[HSE06] amorphous Ta₂₈.₅₇O₇₁.₄₃, Be replacing Ta, mean of the individual site values (remark: this method failed its lab check; a learned potential made the glass): trap level Et − Ev (-1/-2) = 2.66 eV, trap depth Ec − Et (-1/-2) = 2.23 eV, trap level Et − Ev (-2/-3) = 1.52 eV, trap depth Ec − Et (-2/-3) = 3.37 eV, trap level Et − Ev (-1/-3) = 2.09 eV, trap depth Ec − Et (-1/-3) = 2.80 eV